{"formula": "BaMgIn2Ga2", "sg": "P-3m1, No. 164", "xc": "r2SCAN meta-GGA", "width of the hyperbolic region [eV]": 0.00, "average interband dielectric loss factor ε″ over the 800–2500 nm band": 33}
{"formula": "cesium hexafluorozirconate", "sg": "P-3m1, No. 164", "xc": "r2SCAN with HSE06 band edges", "remark": "only lower bounds", "p-type Fermi-level pinning energy relative to the valence band maximum [eV]": 1.12, "n-type doping limit below the CBM [eV]": 0.37}
{"formula": "Hf2TiSiO8", "sg": "P2/m, No. 10", "case": "pressure: 3 GPa", "xc": "GLLB-SC", "effective mass of electrons [m_e]": 1.71}
{"formula": "Cs2CaZn2S4", "sg": "C2/m, No. 12", "xc": "r2SCAN+rVV10", "mean net atomic charge of Cs from Bader analysis [e]": 0.80, "mean net atomic charge of Ca from Bader analysis [e]": 1.51, "mean net atomic charge of Zn from Bader analysis [e]": 0.89, "mean net atomic charge of S from Bader analysis [e]": -1.22}